Computed values

At the DFT (r2SCAN) level, KTbP4O12 in P21 shows an elastic tensor component C46 of -3.9 GPa.
According to DFT (r2SCAN), VFeAu in I4mm has an elastic tensor component C11 of 191 GPa, an elastic tensor component C12 of 123 GPa, an elastic tensor component C13 of 118 GPa, an elastic tensor component C33 of 226 GPa, an elastic tensor component C44 of 91.3 GPa and an elastic tensor component C66 of 117 GPa.
According to DFT (r2SCAN), nickel digermanide (NiGe2) in Fm-3m has an elastic tensor component C11 of 166 GPa, an elastic tensor component C12 of 100 GPa and an elastic tensor component C44 of 41.6 GPa.
According to DFT (r2SCAN), SrP6N12H4 in Fmm2 has an elastic tensor component C44 of 48.1 GPa, an elastic tensor component C55 of 91.6 GPa and an elastic tensor component C66 of 51.4 GPa.
At the r2SCAN+rVV10 level, CH6N8O5 in P21/m shows an elastic tensor component C46 of 0.2 GPa.
At the r2SCAN+rVV10 level, Cu5(NH3)4(CN)6 in P21/c shows an elastic tensor component C11 of 27.4 GPa, an elastic tensor component C12 of 35.2 GPa, an elastic tensor component C13 of 23.8 GPa, an elastic tensor component C22 of 111 GPa, an elastic tensor component C23 of 45.9 GPa and an elastic tensor component C33 of 35.6 GPa.
At the DFT (r2SCAN) level, Sr2Rh3PdSn4 in P-4m2 shows an elastic tensor component C11 of 132 GPa, an elastic tensor component C12 of 61.9 GPa, an elastic tensor component C13 of 87.6 GPa, an elastic tensor component C33 of 119 GPa and an elastic tensor component C66 of 9.0 GPa.
According to DFT (r2SCAN), TaNb3Ni2 in Fmm2 has an elastic tensor component C11 of 345 GPa, an elastic tensor component C12 of 145 GPa, an elastic tensor component C13 of 138 GPa, an elastic tensor component C22 of 301 GPa, an elastic tensor component C23 of 192 GPa and an elastic tensor component C33 of 299 GPa.
At the DFT (r2SCAN) level, Y8P3S4 in C2/m shows an elastic tensor component C11 of 209 GPa, an elastic tensor component C12 of 29.4 GPa, an elastic tensor component C13 of 30.9 GPa, an elastic tensor component C22 of 202 GPa, an elastic tensor component C23 of 32.1 GPa and an elastic tensor component C33 of 200 GPa.
At the DFT (r2SCAN) level, Y4NiIr3 in Pmmm shows an elastic tensor component C44 of 30.7 GPa, an elastic tensor component C55 of 49.5 GPa and an elastic tensor component C66 of 49.9 GPa.
At the DFT (r2SCAN) level, TaNb2Pd in Cmmm shows an elastic tensor component C44 of 46.0 GPa, an elastic tensor component C55 of 90.4 GPa and an elastic tensor component C66 of 75.7 GPa.
At the DFT (r2SCAN) level, SrHf(PO4)2 in C2/m shows an elastic tensor component C44 of 59.8 GPa, an elastic tensor component C55 of 38.2 GPa, an elastic tensor component C66 of 42.9 GPa, an elastic tensor component C15 of -16.0 GPa, an elastic tensor component C25 of -23.7 GPa and an elastic tensor component C35 of -9.8 GPa.
At the DFT (r2SCAN) level, Ca3Ni4Al2 in C2/m shows an elastic tensor component C46 of 5.5 GPa.
At the r2SCAN+U level, La2NiO4 in Cmce shows an elastic tensor component C44 of 71.3 GPa, an elastic tensor component C55 of 101 GPa and an elastic tensor component C66 of 69.6 GPa.
At the DFT (r2SCAN) level, Sr3Ag2Au4 in C2/m shows an elastic tensor component C11 of 70.8 GPa, an elastic tensor component C12 of 55.4 GPa, an elastic tensor component C13 of 34.6 GPa, an elastic tensor component C22 of 102 GPa, an elastic tensor component C23 of 48.8 GPa and an elastic tensor component C33 of 77.8 GPa.
At the r2SCAN+rVV10 level, CuZn(OH)3Cl in P21/m shows an elastic tensor component C44 of 18.5 GPa, an elastic tensor component C55 of 13.0 GPa, an elastic tensor component C66 of 33.7 GPa, an elastic tensor component C15 of 1.8 GPa, an elastic tensor component C25 of 2.2 GPa and an elastic tensor component C35 of -0.1 GPa.
According to DFT (r2SCAN), CaMnAl11 in C2/m has an elastic tensor component C46 of -5.0 GPa.
At the DFT (r2SCAN) level, FeIr3Al4 in P4/mmm shows an elastic tensor component C11 of 432 GPa, an elastic tensor component C12 of 138 GPa, an elastic tensor component C13 of 147 GPa, an elastic tensor component C33 of 428 GPa, an elastic tensor component C44 of 148 GPa and an elastic tensor component C66 of 149 GPa.
At the r2SCAN+U and HSE06 level, NiMnP2O7 in C2 shows an elastic tensor component C11 of 243 GPa, an elastic tensor component C12 of 72.3 GPa, an elastic tensor component C13 of 101 GPa, an elastic tensor component C22 of 211 GPa, an elastic tensor component C23 of 120 GPa and an elastic tensor component C33 of 214 GPa.
According to DFT (r2SCAN), Zr2MoIn in P4/mmm has an elastic tensor component C11 of 208 GPa, an elastic tensor component C12 of 90.6 GPa, an elastic tensor component C13 of 92.9 GPa, an elastic tensor component C33 of 150 GPa, an elastic tensor component C44 of 44.6 GPa and an elastic tensor component C66 of 56.6 GPa.
According to DFT (r2SCAN), Sr2GaGe in P21/m has an elastic tensor component C44 of 36.2 GPa, an elastic tensor component C55 of 24.3 GPa, an elastic tensor component C66 of 29.1 GPa, an elastic tensor component C15 of 1.8 GPa, an elastic tensor component C25 of 0.7 GPa and an elastic tensor component C35 of 1.1 GPa.
At the DFT (r2SCAN) level, ScTiCo2 in Fm-3m shows an elastic tensor component C11 of 243 GPa, an elastic tensor component C12 of 72.0 GPa and an elastic tensor component C44 of 72.6 GPa.
At the DFT (r2SCAN) level, MgZr4Ag in P4/mmm shows an elastic tensor component C11 of 133 GPa, an elastic tensor component C12 of 24.8 GPa, an elastic tensor component C13 of 67.1 GPa, an elastic tensor component C33 of 77.9 GPa, an elastic tensor component C44 of 55.9 GPa and an elastic tensor component C66 of 15.3 GPa.
According to DFT (r2SCAN), CaScNi2P2 in P-3m1 has an elastic tensor component C11 of 241 GPa, an elastic tensor component C12 of 111 GPa, an elastic tensor component C13 of 58.7 GPa, an elastic tensor component C33 of 148 GPa, an elastic tensor component C44 of 50.2 GPa and an elastic tensor component C14 of 2.2 GPa.